Ba1 Bi2 Zn1 (space group I4/mmm, #139), electrons / r2SCAN + spin-orbit coupling (remark: The undoped crystal's own electrons and holes change the coefficient by 10 μV/K or more up to 10²⁰ per cm³ at 300 K, up to 10²¹ at 600 K and up to 10²¹ at 900 K, and the second set's often at heavier doping and lower temperature too. Those values, of which some even have their sign reversed, hang on the overlap, and on giving electrons and holes the same relaxation time. r2SCAN can close a real gap. HSE06 gives these bands no gap) / maximum S²σ/τ at room temperature 63 ×10¹⁰ W/(m K² s) / maximum S²σ/τ at 600 K 95 ×10¹⁰ W/(m K² s) / maximum S²σ/τ at 900 K 85 ×10¹⁰ W/(m K² s)
K2 O6 Si2 Zn1 (space group C222<sub>1</sub>, #20), holes / r2SCAN + spin-orbit coupling (remark: The holes are so heavy that they may hop rather than move in bands, which the calculation assumes) / maximum S²σ/τ at room temperature 9.2 ×10¹⁰ W/(m K² s) / maximum S²σ/τ at 600 K 11 ×10¹⁰ W/(m K² s) / maximum S²σ/τ at 900 K 11 ×10¹⁰ W/(m K² s)
Al5 N3 O3 (space group Pmm2, #25), holes / HSE06 + spin-orbit coupling / maximum S²σ/τ at room temperature 18 ×10¹⁰ W/(m K² s) / maximum S²σ/τ at 600 K 24 ×10¹⁰ W/(m K² s) / maximum S²σ/τ at 900 K 28 ×10¹⁰ W/(m K² s)
L12 TiPt<sub>3</sub>, holes / HSE06 + spin-orbit coupling / maximum S²σ/τ at room temperature 0.36 ×10¹⁰ W/(m K² s) / maximum S²σ/τ at 600 K 0.20 ×10¹⁰ W/(m K² s) / maximum S²σ/τ at 900 K 0.10 ×10¹⁰ W/(m K² s)
magnesium heptaboride (space group Imma, #74), holes / r2SCAN + spin-orbit coupling / maximum S²σ/τ at room temperature 18 ×10¹⁰ W/(m K² s) / maximum S²σ/τ at 600 K 36 ×10¹⁰ W/(m K² s) / maximum S²σ/τ at 900 K 50 ×10¹⁰ W/(m K² s)
Ge3 Se2 Te1 (space group P3m1, #156), electrons / HSE06 + spin-orbit coupling / (S²σ/τ)_max at room temperature subject to abs(S) ≥ 100 μV/K 8.5 ×10¹⁰ W/(m K² s)
ilmenite-type silver bismuthate, electrons / r2SCAN + spin-orbit coupling (remark: The undoped crystal's own electrons and holes change the coefficient by 10 μV/K or more up to 10²⁰ per cm³ at 300 K, up to 10²⁰ at 600 K and up to 10²⁰ at 900 K, and the second set's often at heavier doping and lower temperature too. Those values hang on the overlap, and on giving electrons and holes the same relaxation time. r2SCAN can close a real gap. HSE06 gives these bands no gap) / maximum S²σ/τ at room temperature 2.5 ×10¹⁰ W/(m K² s) / maximum S²σ/τ at 600 K 5.6 ×10¹⁰ W/(m K² s) / maximum S²σ/τ at 900 K 8.9 ×10¹⁰ W/(m K² s)
Ba3 Ca1 Ge2 O8 (space group P-3m1, #164), holes / r2SCAN + spin-orbit coupling (remark: The holes are so heavy that they may hop rather than move in bands, which the calculation assumes) / maximum S²σ/τ at room temperature 12 ×10¹⁰ W/(m K² s) / maximum S²σ/τ at 600 K 19 ×10¹⁰ W/(m K² s) / maximum S²σ/τ at 900 K 25 ×10¹⁰ W/(m K² s)
Ba2 Cu2 S3 (space group C2/m, #12), electrons / HSE06 + spin-orbit coupling / maximum S²σ/τ at room temperature 5.6 ×10¹⁰ W/(m K² s) / maximum S²σ/τ at 600 K 16 ×10¹⁰ W/(m K² s) / maximum S²σ/τ at 900 K 29 ×10¹⁰ W/(m K² s)
O9 Sc4 Sr3 (space group R3, #146), electrons / HSE06 + spin-orbit coupling / maximum S²σ/τ at room temperature 8.0 ×10¹⁰ W/(m K² s) / maximum S²σ/τ at 600 K 12 ×10¹⁰ W/(m K² s) / maximum S²σ/τ at 900 K 12 ×10¹⁰ W/(m K² s)
Al4 C5 Zr2 (space group R-3m, #166), electrons / r2SCAN + spin-orbit coupling (remark: The undoped crystal's own electrons and holes change the coefficient by 10 μV/K or more up to 10²¹ per cm³ at 300 K, up to 10²¹ at 600 K and up to 10²¹ at 900 K, and the second set's often at heavier doping and lower temperature too. Those values hang on the overlap, and on giving electrons and holes the same relaxation time. r2SCAN can close a real gap. HSE06 gives these bands no gap) / maximum S²σ/τ at room temperature 0.16 ×10¹⁰ W/(m K² s) / maximum S²σ/τ at 600 K 0.60 ×10¹⁰ W/(m K² s) / maximum S²σ/τ at 900 K 1.4 ×10¹⁰ W/(m K² s)
Ca1 In2 P2 (space group R-3m, #166), electrons / r2SCAN + spin-orbit coupling (remark: The undoped crystal's own electrons and holes change the coefficient by 10 μV/K or more up to 10¹⁸ per cm³ at 900 K, and the second set's often at heavier doping and lower temperature too. Those values hang on the gap, and on giving electrons and holes the same relaxation time. r2SCAN usually makes a gap too narrow. HSE06 gives these bands a gap of 1.12 eV) / (S²σ/τ)_max at room temperature subject to abs(S) ≥ 100 μV/K 6.6 ×10¹⁰ W/(m K² s)
NaI (space group Fm-3m), electrons / r2SCAN + spin-orbit coupling / maximum S²σ/τ at room temperature 2.2 ×10¹⁰ W/(m K² s) / maximum S²σ/τ at 600 K 6.0 ×10¹⁰ W/(m K² s) / maximum S²σ/τ at 900 K 11 ×10¹⁰ W/(m K² s)
SnTeSe4 (space group P2/m), holes / r2SCAN + spin-orbit coupling (remark: The undoped crystal's own electrons and holes change the coefficient by 10 μV/K or more up to 10²⁰ per cm³ at 300 K, up to 10²⁰ at 600 K and up to 10²¹ at 900 K, and the second set's often at heavier doping and lower temperature too. Those values hang on the overlap, and on giving electrons and holes the same relaxation time. r2SCAN can close a real gap. HSE06 gives these bands a gap of 0.22 eV) / maximum S²σ/τ at room temperature 26 ×10¹⁰ W/(m K² s) / maximum S²σ/τ at 600 K 58 ×10¹⁰ W/(m K² s) / maximum S²σ/τ at 900 K 74 ×10¹⁰ W/(m K² s)
Al2 Ba1 Se4 (space group Cccm, #66), electrons / HSE06 + spin-orbit coupling / (S²σ/τ)_max at room temperature subject to abs(S) ≥ 100 μV/K 3.1 ×10¹⁰ W/(m K² s)
SrSnS3 (space group Pnma), holes / r2SCAN + spin-orbit coupling (remark: The undoped crystal's own electrons and holes change the coefficient by 10 μV/K or more up to 10¹⁸ per cm³ at 900 K, and the second set's often at heavier doping and lower temperature too. Those values hang on the gap, and on giving electrons and holes the same relaxation time. r2SCAN usually makes a gap too narrow. HSE06 gives these bands a gap of 1.61 eV) / maximum S²σ/τ at room temperature 15 ×10¹⁰ W/(m K² s) / maximum S²σ/τ at 600 K 28 ×10¹⁰ W/(m K² s) / maximum S²σ/τ at 900 K 37 ×10¹⁰ W/(m K² s)
Ge1 Hg1 S1 (space group P3m1, #156), electrons / HSE06 + spin-orbit coupling / maximum S²σ/τ at room temperature 11 ×10¹⁰ W/(m K² s) / maximum S²σ/τ at 600 K 28 ×10¹⁰ W/(m K² s) / maximum S²σ/τ at 900 K 51 ×10¹⁰ W/(m K² s)
lead disulfide (space group Pa-3, #205), holes / r2SCAN + spin-orbit coupling (remark: The undoped crystal's own electrons and holes change the coefficient by 10 μV/K or more up to 10¹⁹ per cm³ at 900 K, and the second set's often at heavier doping and lower temperature too. Those values hang on the gap, and on giving electrons and holes the same relaxation time. r2SCAN usually makes a gap too narrow. HSE06 gives these bands a gap of 1.00 eV) / maximum S²σ/τ at room temperature 6.0 ×10¹⁰ W/(m K² s) / maximum S²σ/τ at 600 K 17 ×10¹⁰ W/(m K² s) / maximum S²σ/τ at 900 K 31 ×10¹⁰ W/(m K² s)
La3 O6 Sn1 (space group R-3, #148), electrons / r2SCAN + spin-orbit coupling / maximum S²σ/τ at room temperature 7.7 ×10¹⁰ W/(m K² s) / maximum S²σ/τ at 600 K 5.5 ×10¹⁰ W/(m K² s) / maximum S²σ/τ at 900 K 4.1 ×10¹⁰ W/(m K² s)
BaSiN2 (space group Cmce), holes / HSE06 + spin-orbit coupling / (S²σ/τ)_max at room temperature subject to abs(S) ≥ 100 μV/K 13 ×10¹⁰ W/(m K² s)
Hf2 Ni1 S4 (space group Cm, #8), electrons / HSE06 + spin-orbit coupling / maximum S²σ/τ at room temperature 16 ×10¹⁰ W/(m K² s) / maximum S²σ/τ at 600 K 36 ×10¹⁰ W/(m K² s) / maximum S²σ/τ at 900 K 60 ×10¹⁰ W/(m K² s)
distrontium titanate (space group P2<sub>1</sub>/c, #14), holes / HSE06 + spin-orbit coupling (remark: The holes are so heavy that they may hop rather than move in bands, which the calculation assumes) / maximum S²σ/τ at room temperature 7.2 ×10¹⁰ W/(m K² s)
hexagonal diamond elemental silicon, holes / HSE06 + spin-orbit coupling / (S²σ/τ)_max at T = 900 K subject to abs(S) ≥ 100 μV/K 28 ×10¹⁰ W/(m K² s)
copper silver sulfide (space group Cmcm, #63), electrons / r2SCAN + spin-orbit coupling (remark: The undoped crystal's own electrons and holes change the coefficient by 10 μV/K or more up to 10¹⁹ per cm³ at 600 K and up to 10¹⁹ at 900 K, and the second set's often at heavier doping and lower temperature too. Those values hang on the gap, and on giving electrons and holes the same relaxation time. r2SCAN usually makes a gap too narrow. HSE06 gives these bands a gap of 1.03 eV) / maximum S²σ/τ at 600 K 60 ×10¹⁰ W/(m K² s)